Compound  Space group  Theory  Result
C15b Laves phase Cu4MgSn  -  PBEsol + spin-orbit coupling  plasma energy 4.3 eV; root mean square Fermi speed 0.81 ×10⁶ m/s; coupling weighted logarithmic mean phonon energy 13 meV; coupling weighted root mean square phonon energy 16 meV; lambda times mean square phonon energy 39 meV²; phonon energy below which half of lambda lies 13 meV
CdSnTe2  P3m1, #156  r²SCAN+rVV10  magnetic moment 0.0 μB/atom